DFT results

TiHf₂O₆ [Pbcn] by r²SCAN => ρ_calc 8.08 g/cm³, E_hull (compound itself excluded from the hull) 22 meV/atom, cohesive energy E_c 7.45 eV atom⁻¹
hafnon (HfSiO₄) by r²SCAN => ρ_calc 6.95 g/cm³, E_hull (compound itself excluded from the hull) -40 meV/atom, cohesive energy E_c 7.18 eV atom⁻¹ [expt.: density 6.97 g/cm³ (hafnon (zircon type))]
CuTe₂Cl [P2₁/c] by r²SCAN => ρ_calc 5.12 g/cm³, E_hull (compound itself excluded from the hull) -47 meV/atom, cohesive energy E_c 2.79 eV atom⁻¹
Nb₂Mn₄O₉ [P-3c1] by r²SCAN => ρ_calc 5.28 g/cm³, E_hull (compound itself excluded from the hull) -16 meV/atom, cohesive energy E_c 5.86 eV atom⁻¹ [expt.: density 5.19 g/cm³ (298 K, X-ray density)]
AlSi₅B₂₃ [P1] by r2SCAN+rVV10 => ρ_calc 2.45 g/cm³, E_hull (compound itself excluded from the hull) 19 meV/atom, cohesive energy E_c 5.98 eV atom⁻¹
Ti3Co2Cu2Sb4 [R-3m] by r²SCAN => ρ_calc 7.21 g/cm³, E_hull (compound itself excluded from the hull) 80 meV/atom, cohesive energy E_c 4.16 eV atom⁻¹, DOS at E_F 0.22 per eV per atom
PtAu2ZrO5 [Pmn21] by r²SCAN => ρ_calc 10.03 g/cm³, E_hull (compound itself excluded from the hull) 71 meV/atom, cohesive energy E_c 5.01 eV atom⁻¹, DOS at E_F 0.13 per eV per atom
PtCoFe₂ [P4/mmm] by r²SCAN => ρ_calc 11.96 g/cm³, E_hull (compound itself excluded from the hull) 62 meV/atom, cohesive energy E_c 5.15 eV atom⁻¹, DOS at E_F 0.46 per eV per atom